According to r2SCAN+U, Cr(PO4)F (space group P-1) has a total magnetic moment of 2.00 μB/formula unit.

According to r2SCAN+rVV10, Ge<sub>2</sub>Pt (space group Pnnm) has a total magnetic moment of 0.00 μB/formula unit.

According to r2SCAN+U, Hf<sub>2</sub>Ni<sub>2</sub>O<sub>12</sub>Ti<sub>3</sub> (space group Pc) has a total magnetic moment of 2.00 μB/formula unit.

According to r²SCAN, CaLa2ZrSe6 (space group P-31m) has a total magnetic moment of 0.00 μB/formula unit.